First-principles data

Compound	Symmetry	Theory	Result
zinc-blende cadmium telluride	F-43m	r2SCAN+rVV10	cell volume 277.2 Å³; number of atoms in the cell 8; volume per atom 34.65 Å³
ZnIn2	Fm-3m	DFT (PBEsol)	cell volume V 275.1 Å³; number of formula units Z 4
Li10PbHg5Sn4Te20	I222	r2SCAN+rVV10	unit-cell volume (80 atoms) 2591 Å³
TiTa	Cmmm	DFT (r2SCAN)	unit cell volume 70.10 Å³; number of formula units Z 2